First-principles data

CaZnBi$_2$ [P4/nmm] / r2SCAN+rVV10 / Zn–Bi nearest-neighbor distance: 2.86 angstrom / Bi–Bi nearest-neighbor distance: 3.16 angstrom / Ca–Bi nearest-neighbor distance: 3.33 angstrom
Y$_2$SiO$_4$(CO$_3$) [P$\bar{1}$], holes in the valence band / r2SCAN with spin–orbit coupling (remark: The holes are so heavy that they may hop rather than move in bands, which the calculation assumes) / Seebeck coefficient at 900 K and a carrier concentration of 1e+18 cm⁻³: 795 μV K⁻¹ / Seebeck coefficient at 900 K and a carrier concentration of 1e+19 cm⁻³: 597 μV K⁻¹ / Seebeck coefficient at 900 K and a carrier concentration of 1e+20 cm⁻³: 398 μV K⁻¹ / Seebeck coefficient at 900 K and a carrier concentration of 1e+21 cm⁻³: 195 μV K⁻¹